Simulation summary

Q: What does r2SCAN with spin–orbit coupling give for electron carriers in BaGeO5Sn (C2/c)?
A: The Seebeck coefficient at 900 K (doping 1e+18 per cm³) is -504 μV/K, the Seebeck coefficient at 900 K (doping 1e+19 per cm³) is -308 μV/K and the Seebeck coefficient at 900 K (doping 1e+20 per cm³) is -133 μV/K.

Q: What does r2SCAN with spin–orbit coupling give for holes in Cu2TiS3 (C2/m) (remark: The undoped crystal's own electrons and holes change the coefficient by 10 μV/K or more up to 10¹⁹ per cm³ at 600 K and up to 10²⁰ at 900 K, and the second set's often at heavier doping and lower temperature too. Those values hang on the gap, and on giving electrons and holes the same relaxation time. r2SCAN usually makes a gap too narrow)?
A: The Seebeck coefficient at 900 K (doping 1e+19 per cm³) is 58 μV/K, the Seebeck coefficient at 900 K (doping 1e+20 per cm³) is 264 μV/K and the Seebeck coefficient at 900 K (doping 1e+21 per cm³) is 185 μV/K.

Q: What does HSE06 with spin–orbit coupling give for free holes in CN (Pnnm)?
A: The Seebeck coefficient at 900 K (doping 1e+18 per cm³) is 588 μV/K, the Seebeck coefficient at 900 K (doping 1e+19 per cm³) is 391 μV/K, the Seebeck coefficient at 900 K (doping 1e+20 per cm³) is 201 μV/K and the Seebeck coefficient at 900 K (doping 1e+21 per cm³) is 65 μV/K.

Task: estimate the r2SCAN with spin–orbit coupling result for electrons in NaLiSe (Pnma).
Answer: Seebeck coefficient at 900 K (doping 1e+18 per cm³) -466 μV/K, Seebeck coefficient at 900 K (doping 1e+19 per cm³) -272 μV/K and Seebeck coefficient at 900 K (doping 1e+20 per cm³) -107 μV/K

Q: What does HSE06 with spin–orbit coupling give for electron carriers in alpha-PbO2-type GeO2?
A: The Seebeck coefficient at 900 K (doping 1e+18 per cm³) is -461 μV/K, the Seebeck coefficient at 900 K (doping 1e+19 per cm³) is -267 μV/K and the Seebeck coefficient at 900 K (doping 1e+20 per cm³) is -103 μV/K.

Q: What does HSE06 with spin–orbit coupling give for electron carriers in tetragonal Mg2O4Ti?
A: The Seebeck coefficient at 900 K (doping 1e+18 per cm³) is -826 μV/K, the Seebeck coefficient at 900 K (doping 1e+19 per cm³) is -627 μV/K, the Seebeck coefficient at 900 K (doping 1e+20 per cm³) is -429 μV/K and the Seebeck coefficient at 900 K (doping 1e+21 per cm³) is -235 μV/K.

Q: What does r2SCAN with spin–orbit coupling give for electron carriers in AgGaS4Zn2 (I-42m)?
A: The Seebeck coefficient at 900 K (doping 1e+18 per cm³) is -429 μV/K, the Seebeck coefficient at 900 K (doping 1e+19 per cm³) is -238 μV/K and the Seebeck coefficient at 900 K (doping 1e+20 per cm³) is -88 μV/K.

Task: estimate the r2SCAN with spin–orbit coupling result for electrons in AgAsS2 (R-3).
Answer: Seebeck coefficient at 900 K (doping 1e+18 per cm³) -724 μV/K, Seebeck coefficient at 900 K (doping 1e+19 per cm³) -527 μV/K, Seebeck coefficient at 900 K (doping 1e+20 per cm³) -327 μV/K and Seebeck coefficient at 900 K (doping 1e+21 per cm³) -116 μV/K

Task: estimate the r2SCAN with spin–orbit coupling result for electron carriers in orthorhombic AgAlO2.
Answer: Seebeck coefficient at 900 K (doping 1e+18 per cm³) -515 μV/K, Seebeck coefficient at 900 K (doping 1e+19 per cm³) -321 μV/K and Seebeck coefficient at 900 K (doping 1e+20 per cm³) -143 μV/K

Q: What does r2SCAN with spin–orbit coupling give for free holes in BaCaSb2Zn (Cmc2_1) (remark: The undoped crystal's own electrons and holes change the coefficient by 10 μV/K or more up to 10¹⁸ per cm³ at 300 K, up to 10¹⁹ at 600 K and up to 10¹⁹ at 900 K, and the second set's often at heavier doping and lower temperature too. Those values, of which some even have their sign reversed, hang on the gap, and on giving electrons and holes the same relaxation time. r2SCAN usually makes a gap too narrow. HSE06 gives these bands a gap of 0.36 eV)?
A: The Seebeck coefficient at 900 K (doping 1e+18 per cm³) is -23 μV/K, the Seebeck coefficient at 900 K (doping 1e+19 per cm³) is 84 μV/K, the Seebeck coefficient at 900 K (doping 1e+20 per cm³) is 180 μV/K and the Seebeck coefficient at 900 K (doping 1e+21 per cm³) is 60 μV/K.

Task: estimate the r2SCAN with spin–orbit coupling result for electron carriers in CdCu2S2SiTe2 (C2).
Answer: Seebeck coefficient at 900 K (doping 1e+18 per cm³) -454 μV/K, Seebeck coefficient at 900 K (doping 1e+19 per cm³) -276 μV/K and Seebeck coefficient at 900 K (doping 1e+20 per cm³) -158 μV/K

Task: estimate the r2SCAN with spin–orbit coupling result for free holes in CO7SiY2 (P-1) (remark: The holes are so heavy that they may hop rather than move in bands, which the calculation assumes).
Answer: Seebeck coefficient at 900 K (doping 1e+18 per cm³) 795 μV/K, Seebeck coefficient at 900 K (doping 1e+19 per cm³) 597 μV/K, Seebeck coefficient at 900 K (doping 1e+20 per cm³) 398 μV/K and Seebeck coefficient at 900 K (doping 1e+21 per cm³) 195 μV/K

Task: estimate the r2SCAN with spin–orbit coupling result for electrons in Rb3As (P63/mmc) (remark: The undoped crystal's own electrons and holes change the coefficient by 10 μV/K or more up to 10¹⁸ per cm³ at 300 K, up to 10¹⁹ at 600 K and up to 10¹⁹ at 900 K, and the second set's often at heavier doping and lower temperature too. Those values hang on the gap, and on giving electrons and holes the same relaxation time. r2SCAN usually makes a gap too narrow. HSE06 gives these bands a gap of 0.39 eV).
Answer: Seebeck coefficient at 900 K (doping 1e+18 per cm³) -127 μV/K, Seebeck coefficient at 900 K (doping 1e+19 per cm³) -126 μV/K and Seebeck coefficient at 900 K (doping 1e+20 per cm³) -87 μV/K

Task: estimate the r2SCAN with spin–orbit coupling result for free holes in Mg3NP (P4/mbm).
Answer: Seebeck coefficient at 900 K (doping 1e+18 per cm³) 656 μV/K, Seebeck coefficient at 900 K (doping 1e+19 per cm³) 458 μV/K, Seebeck coefficient at 900 K (doping 1e+20 per cm³) 268 μV/K and Seebeck coefficient at 900 K (doping 1e+21 per cm³) 130 μV/K

Q: What does HSE06 with spin–orbit coupling give for free holes in Ba2F2O9Ti4 (C2/m) (remark: The holes are so heavy that they may hop rather than move in bands, which the calculation assumes)?
A: The Seebeck coefficient at 900 K (doping 1e+18 per cm³) is 846 μV/K, the Seebeck coefficient at 900 K (doping 1e+19 per cm³) is 647 μV/K, the Seebeck coefficient at 900 K (doping 1e+20 per cm³) is 449 μV/K and the Seebeck coefficient at 900 K (doping 1e+21 per cm³) is 248 μV/K.

Q: What does r2SCAN with spin–orbit coupling give for holes in C6H16O4SSn (P-1) (remark: The holes are so heavy that they may hop rather than move in bands, which the calculation assumes)?
A: The Seebeck coefficient at 900 K (doping 1e+18 per cm³) is 768 μV/K, the Seebeck coefficient at 900 K (doping 1e+19 per cm³) is 569 μV/K, the Seebeck coefficient at 900 K (doping 1e+20 per cm³) is 371 μV/K and the Seebeck coefficient at 900 K (doping 1e+21 per cm³) is 172 μV/K.

Q: What does HSE06 with spin–orbit coupling give for holes in HfSnO4 (I41md)?
A: The Seebeck coefficient at 900 K (doping 1e+18 per cm³) is 712 μV/K, the Seebeck coefficient at 900 K (doping 1e+19 per cm³) is 514 μV/K, the Seebeck coefficient at 900 K (doping 1e+20 per cm³) is 318 μV/K and the Seebeck coefficient at 900 K (doping 1e+21 per cm³) is 144 μV/K.

Task: estimate the r2SCAN with spin–orbit coupling result for free holes in spinel MgSc2Se4.
Answer: Seebeck coefficient at 900 K (doping 1e+18 per cm³) 664 μV/K, Seebeck coefficient at 900 K (doping 1e+19 per cm³) 467 μV/K, Seebeck coefficient at 900 K (doping 1e+20 per cm³) 273 μV/K and Seebeck coefficient at 900 K (doping 1e+21 per cm³) 111 μV/K

Q: What does HSE06 with spin–orbit coupling give for free holes in H6O6Rb3Sc (R-3c) (remark: The holes are so heavy that they may hop rather than move in bands, which the calculation assumes)?
A: The Seebeck coefficient at 900 K (doping 1e+18 per cm³) is 876 μV/K, the Seebeck coefficient at 900 K (doping 1e+19 per cm³) is 678 μV/K, the Seebeck coefficient at 900 K (doping 1e+20 per cm³) is 480 μV/K and the Seebeck coefficient at 900 K (doping 1e+21 per cm³) is 282 μV/K.

Q: What does HSE06 with spin–orbit coupling give for free holes in BiRuTe (P2_1/c)?
A: The Seebeck coefficient at 900 K (doping 1e+18 per cm³) is 228 μV/K, the Seebeck coefficient at 900 K (doping 1e+19 per cm³) is 454 μV/K, the Seebeck coefficient at 900 K (doping 1e+20 per cm³) is 295 μV/K and the Seebeck coefficient at 900 K (doping 1e+21 per cm³) is 129 μV/K.

Task: estimate the HSE06 with spin–orbit coupling result for holes in Sr2MgTeO6 (C2/m).
Answer: Seebeck coefficient at 900 K (doping 1e+18 per cm³) 832 μV/K, Seebeck coefficient at 900 K (doping 1e+19 per cm³) 634 μV/K, Seebeck coefficient at 900 K (doping 1e+20 per cm³) 436 μV/K and Seebeck coefficient at 900 K (doping 1e+21 per cm³) 240 μV/K

Task: estimate the HSE06 with spin–orbit coupling result for free holes in Be4SeTe3 (P-4m2).
Answer: Seebeck coefficient at 900 K (doping 1e+18 per cm³) 592 μV/K, Seebeck coefficient at 900 K (doping 1e+19 per cm³) 396 μV/K, Seebeck coefficient at 900 K (doping 1e+20 per cm³) 213 μV/K and Seebeck coefficient at 900 K (doping 1e+21 per cm³) 74 μV/K

Task: estimate the r2SCAN with spin–orbit coupling result for free holes in Ba2Bi2OZn2 (P6_3/mmc) (remark: The undoped crystal's own electrons and holes change the coefficient by 10 μV/K or more up to 10¹⁸ per cm³ at 300 K, up to 10¹⁹ at 600 K and up to 10²⁰ at 900 K, and the second set's often at heavier doping and lower temperature too. Those values, of which some even have their sign reversed, hang on the gap, and on giving electrons and holes the same relaxation time. r2SCAN can close a real gap).
Answer: Seebeck coefficient at 900 K (doping 1e+18 per cm³) -67 μV/K and Seebeck coefficient at 900 K (doping 1e+20 per cm³) 120 μV/K

Task: estimate the HSE06 with spin–orbit coupling result for electron carriers in Cl4Zr (P2/c).
Answer: Seebeck coefficient at 900 K (doping 1e+18 per cm³) -825 μV/K, Seebeck coefficient at 900 K (doping 1e+19 per cm³) -626 μV/K, Seebeck coefficient at 900 K (doping 1e+20 per cm³) -428 μV/K and Seebeck coefficient at 900 K (doping 1e+21 per cm³) -230 μV/K

Q: What does r2SCAN with spin–orbit coupling give for electron carriers in hexagonal FSY?
A: The Seebeck coefficient at 900 K (doping 1e+18 per cm³) is -712 μV/K, the Seebeck coefficient at 900 K (doping 1e+19 per cm³) is -514 μV/K, the Seebeck coefficient at 900 K (doping 1e+20 per cm³) is -318 μV/K and the Seebeck coefficient at 900 K (doping 1e+21 per cm³) is -142 μV/K.

Q: What does r2SCAN with spin–orbit coupling give for holes in Ru2TiGe (Fm-3m) (remark: The undoped crystal's own electrons and holes change the coefficient by 10 μV/K or more up to 10¹⁹ per cm³ at 300 K, up to 10¹⁹ at 600 K and up to 10²⁰ at 900 K, and the second set's often at heavier doping and lower temperature too. Those values hang on the gap, and on giving electrons and holes the same relaxation time. HSE06 gives these bands a gap of 0.69 eV)?
A: The Seebeck coefficient at 900 K (doping 1e+18 per cm³) is 74 μV/K, the Seebeck coefficient at 900 K (doping 1e+19 per cm³) is 83 μV/K and the Seebeck coefficient at 900 K (doping 1e+20 per cm³) is 120 μV/K.

Q: What does HSE06 with spin–orbit coupling give for free holes in SSe4Zn5 (R3m)?
A: The Seebeck coefficient at 900 K (doping 1e+18 per cm³) is 632 μV/K, the Seebeck coefficient at 900 K (doping 1e+19 per cm³) is 435 μV/K, the Seebeck coefficient at 900 K (doping 1e+20 per cm³) is 251 μV/K and the Seebeck coefficient at 900 K (doping 1e+21 per cm³) is 119 μV/K.

Task: estimate the r2SCAN with spin–orbit coupling result for electron carriers in alpha-O8S2Zr.
Answer: Seebeck coefficient at 900 K (doping 1e+18 per cm³) -772 μV/K, Seebeck coefficient at 900 K (doping 1e+19 per cm³) -574 μV/K, Seebeck coefficient at 900 K (doping 1e+20 per cm³) -375 μV/K and Seebeck coefficient at 900 K (doping 1e+21 per cm³) -179 μV/K

Q: What does r2SCAN with spin–orbit coupling give for free holes in B7WY3 (Cmcm) (remark: The undoped crystal's own electrons and holes change the coefficient by 10 μV/K or more up to 10²¹ per cm³ at 300 K, up to 10²¹ at 600 K and up to 10²¹ at 900 K, and the second set's often at heavier doping and lower temperature too. Those values, of which some even have their sign reversed, hang on the overlap, and on giving electrons and holes the same relaxation time. r2SCAN can close a real gap. HSE06 gives these bands no gap)?
A: The Seebeck coefficient at 900 K (doping 1e+18 per cm³) is -6 μV/K, the Seebeck coefficient at 900 K (doping 1e+19 per cm³) is -6 μV/K, the Seebeck coefficient at 900 K (doping 1e+20 per cm³) is -3 μV/K and the Seebeck coefficient at 900 K (doping 1e+21 per cm³) is 23 μV/K.

Q: What does HSE06 with spin–orbit coupling give for electron carriers in NbO7Y3 (C222_1)?
A: The Seebeck coefficient at 900 K (doping 1e+18 per cm³) is -741 μV/K, the Seebeck coefficient at 900 K (doping 1e+19 per cm³) is -543 μV/K, the Seebeck coefficient at 900 K (doping 1e+20 per cm³) is -346 μV/K and the Seebeck coefficient at 900 K (doping 1e+21 per cm³) is -162 μV/K.

Task: estimate the r2SCAN with spin–orbit coupling result for electron carriers in Al2Mg2Se3Te2 (P-3m1).
Answer: Seebeck coefficient at 900 K (doping 1e+18 per cm³) -652 μV/K, Seebeck coefficient at 900 K (doping 1e+19 per cm³) -454 μV/K, Seebeck coefficient at 900 K (doping 1e+20 per cm³) -260 μV/K and Seebeck coefficient at 900 K (doping 1e+21 per cm³) -99 μV/K

Q: What does HSE06 with spin–orbit coupling give for holes in Zn2GaO2N (Cmc21)?
A: The Seebeck coefficient at 900 K (doping 1e+18 per cm³) is 804 μV/K, the Seebeck coefficient at 900 K (doping 1e+19 per cm³) is 606 μV/K, the Seebeck coefficient at 900 K (doping 1e+20 per cm³) is 409 μV/K and the Seebeck coefficient at 900 K (doping 1e+21 per cm³) is 224 μV/K.